DFT results

Ni3Ge2 [Cmcm]
functional: r2SCAN meta-GGA
ρλ along the worst axis: 14.3 ×10⁻¹⁶ Ω m²

Sn4Te5S [C2/m]
functional: r2SCAN meta-GGA
V/N: 31 Å^3/atom

Mn2CaO5 [Pmmn]
functional: PBEsol+DMFT
maximum long-time d-shell magnetic moment in the paramagnetic phase: 2.883 Bohr magnetons
largest instantaneous d-shell moment m_inst: 3.094 Bohr magnetons

amorphous Te-S-Si-As (30 at.% S, 15 at.% Si and 5 at.% As, balance Te)
functional: r²SCAN+rVV10
remark: a learned potential made the glass; the alloy has partly unmixed; this method failed its lab check; its conductivities tend to be low
Allen-Feldman thermal conductivity at 600 K: 0.138 W m-1 K-1

Sn4Pd6Sr [P-6m2], (30-31) surface plane
functional: r²SCAN+rVV10
surface energy σ: 1.2 J/m²

Cr5Pt3 [Cmmm]
functional: r2SCAN meta-GGA
total magnetic moment per atom: 0.4 μ_B/atom

fcc Cu(111) grown on trigonal SnS2(0001)
functional: r²SCAN+rVV10
shortest nearest-neighbour distance across the interface: 2.18 Å
interface dipole: -0.221 eV

NbS2 [R-3m], at 1.5 GPa
functional: r²SCAN+D3(BJ)
lowest ω_opt(Γ) (< 0 if imaginary): 228.7 1/cm

PbAc2At2 [R-3m]
functional: r²SCAN+rVV10 shifted to the HSE06 gap
computed absorption threshold measured from the band-gap energy: 0.14 eV
energy at which direct absorption first reaches 10 per micrometre: 0.88 eV
absorption coefficient at 589 nm from direct transitions: 22 per μm
limiting efficiency of a 0.5-micrometre-thick solar cell based on the direct absorption spectrum: 21.3 %

V3Sr5O12Cl [P6_3/m]
functional: r²SCAN shifted to the HSE06 gap
energy at which direct absorption first reaches 1 per micrometre: 5.64 eV
computed absorption threshold measured from the band-gap energy: 0.05 eV
energy at which direct absorption first reaches 10 per micrometre: 5.72 eV
absorption coefficient at 589 nm from direct transitions: 0.00 per μm
limiting efficiency of a 0.5-micrometre-thick solar cell based on the direct absorption spectrum: 0.0 %

Rh9TaNp2 [P-3m1]
functional: DFT (PBEsol)
total magnetic moment per atom: 0.2 μ_B/atom

AlGa3Se3S2 [Cm]
functional: DFT (PBEsol)
V/N: 20 Å^3/atom

BiSnLa4Te2 [P2/m]
functional: r²SCAN+rVV10
free-carrier plasma frequency: 3.02 eV
Fermi velocity v_F (rms): 6.28 ×10⁵ m/s
ρ_0λ product: 34.0 ×10⁻¹⁶ Ω m²
lowest plasma frequency ω_p: 2.99 eV
highest plasma frequency ω_p in any direction: 3.04 eV
resistivity scaling figure of merit ρλ for the best axis: 33.4 ×10⁻¹⁶ Ω m²

GaPt2CdBa [I-4m2]
functional: HSE06 hybrid DFT
remark: without LO-TO splitting
ω_max(Γ): 159 1/cm

AlNbxTa1−xO4 (x = 0.75) [C2/m], disordered solid solution
functional: HSE06 hybrid DFT
computed band gap E_g: 5.2 eV

Y3La4SrSe8 [R-3m]
functional: r²SCAN+rVV10
CIELAB lightness L*: 62
CIE a*: 1
CIELAB yellow-blue coordinate b*: 38
chroma (C*_ab): 38

IrAg3Br2Cl6 [C2/m]
functional: r²SCAN+rVV10
V/N: 23 Å^3/atom

Te2SeSO8 [Cm], +1% uniaxial strain along [010]
functional: DFT (PBEsol)
CBM effective mass: 0.49 m₀

VNa2KF6 [P2_1/c]
functional: r²SCAN+U
total magnetic moment per atom: 0.2 μ_B/atom

AlPt3O8 [R-3m]
functional: r²SCAN+rVV10
ρλ along the worst axis: 229 ×10⁻¹⁶ Ω m²
charge-current spin polarization P_j: -96 %

CrSi2 [Fddd]
functional: r2SCAN meta-GGA
Cr RMS displacement per axis at 298 K: 0.049 Å
Si RMS displacement per axis at 298 K: 0.060 Å

Cu2InGaS4 [I-4]
functional: r2SCAN meta-GGA
hull distance: 4 meV atom⁻¹
cohesion energy: 3.78 eV atom⁻¹
ρ_calc: 4.59 g/cm³

ThLiNS [R-3m], on the lattice of LiThNSe
functional: r2SCAN meta-GGA
lowest ω_opt(Γ) (< 0 if imaginary): 88.11 1/cm
average electronic part of the relative permittivity: 5.591
long-wavelength refractive index n_∞ averaged over polarisation directions: 2.365
linear birefringence (e-ray index minus o-ray index): -0.093

Y2Se2S [Cmcm], conduction electrons
functional: HSE06 + spin-orbit coupling
thermopower S with 1e+18 carriers/cm³ at 900 K: -563 μV K⁻¹
thermopower S with 1e+19 carriers/cm³ at 900 K: -367 μV K⁻¹
thermopower S with 1e+20 carriers/cm³ at 900 K: -181 μV K⁻¹